{"compound": "Ti5Mn4Ru", "space_group": "P4/mmm", "method": "DFT (r2SCAN)", "states at the Fermi level per eV per atom of its element (Ti 3d)": 0.55, "states at the Fermi level per eV per atom of its element (Mn 3d)": 0.88, "states at the Fermi level per eV per atom of its element (Ru 4d)": 0.18}
{"compound": "Fe2P-type Ni2P", "method": "DFT (r2SCAN)", "mean on site force constant (Ni) [N/m]": 127, "mean on site force constant (P) [N/m]": 202}